PET-OMAD-S (machine-learned potential) gives KCu2Se2 (I4/mmm) a formation energy of -0.5 eV/atom.
DFT-r2SCAN predicts that Heusler MgPd2In has a resistivity at 300 K of 6 μΩ cm.
DFT-r2SCAN gives ZnSnSb2 (I-42d) a density of 5.62 g/cm³, an energy above competing phases of -44 meV/atom and a cohesive energy of 2.55 eV/atom. In experiments on ZnSnSb2 (I-42d), the density is 5.752 g/cm³ (chalcopyrite, X-ray).
DFT-r2SCAN gives β-PbF2 a density of 7.84 g/cm³, an energy above competing phases of -196 meV/atom and a cohesive energy of 4.08 eV/atom. When PbF2 (Fm-3m) is measured, the density is 7.79 g/cm³ (fluorite, single crystal, 300 K, X-ray density). When PbF2 (phase not stated) is measured, the cohesive energy is 3.51 eV per atom (heats of formation).
GFN1-xTB (tight binding) gives zinc-blende SiGe (-2.4% equibiaxial strain in (001), other strain components zero) an energy relative to the unstrained cell of 15.63 meV/atom and a mean in-plane stress, positive in tension of -4.769 GPa.
Boltzmann equation in r2SCAN gives half-Heusler YPtSb (temperature: 300) a mean lattice thermal conductivity in r2SCAN at 300 K of 4.18 W/(m K), a lattice thermal conductivity in its worst direction at 300 K by the Boltzmann equation in r2SCAN of 4.18 W/(m K), a ratio of the best direction's lattice thermal conductivity to the worst's at 300 K by the Boltzmann equation in r2SCAN of 1.00, a mean width of the phonons, as a share of their frequency, at 300 K by the Boltzmann equation in r2SCAN of 1.3 % and a share of the lattice thermal conductivity that is tunnelling between modes at 300 K by the Boltzmann equation in r2SCAN of 1 %.
HSE06@PBE gives α-quartz SiO2 ((0001)-plane biaxial strain: -1%) a calculated band gap of 7.7 eV. Experimentally, unstrained SiO2 (quartz, P3121) has a band gap of 9.0 eV (approximate).
r2SCAN+rVV10 predicts that K3Au5In (Imma) has a formation energy of -0.3 eV/atom.
r2SCAN+U gives K2Mn(SeO3)2 (R-3m) a formation energy of -1.6 eV/atom.
DFT-PBE gives SmN (Fm-3m) a shear modulus of 107 GPa and a Young's modulus of 258 GPa.
DFT-HSE06 gives scheelite-type CaSeO4 a calculated band gap of 5.8 eV.
r2SCAN+rVV10 predicts that LiTaN2 (I4_1/amd) has a formation energy of -1.3 eV/atom.
DFT-r2SCAN predicts that hexagonal LaCl3 has an electronic permittivity by r2SCAN of 3.55. Measurements on LaCl3 (P63/m) find an electronic permittivity of 3.71 (hexagonal, single crystal, along c, IR reststrahlen reflection fit).
DFT-PBEsol gives RuCu (P-6m2) a lowest optical phonon at the zone centre (negative if imaginary) of 127.0 cm⁻¹, a resistivity from phonons at 300 K (in the basal plane) of 12.97 μΩ cm, a resistivity from phonons at 300 K (along c) of 17.93 μΩ cm, an electron-phonon coupling constant λ of 0.638 and an electrons' mean free path at 300 K of 3.706 nm.
DFT-PBE predicts that C15 TaV2 has a formation energy of -0.1 eV/atom.
r2SCAN+U predicts that CrMoO4 (Cm) has a formation energy of -2.2 eV/atom.
DFT (LDA) predicts that HgZnS2 (R3m) has a calculated smallest direct gap of 0.280 eV.
DFT-PBEsol gives BeHgS2 (R3m) (+2.4% strain applied along the [0001] axis) a bulk modulus of 67 GPa.
DFT-HSE06 predicts that NaAlTi3O8 (Cm) has a calculated band gap of 4.3 eV.
optB86b-vdW predicts that HgInTeCl3 (P2_1/m) has a density of 5.31 g/cm³ and an energy above competing phases of 7 meV/atom.
DFT-r2SCAN predicts that EuRhGa3 (Cmcm) has a magnetic moment of 0.0 μB/atom.
optB86b-vdW predicts that Bi2ZrO4Cl2 (I4/mmm) has a formation energy of -2.1 eV/atom.
DFT-PBEsol predicts that RbLaS2 (R-3m) ((10-10)-plane biaxial strain: -1.2%) has a static dielectric constant of 12.
DFT-r2SCAN gives KLiTa2O6 (P4mm) a density of 6.64 g/cm³, an energy above competing phases of 44 meV/atom and a cohesive energy of 6.43 eV/atom.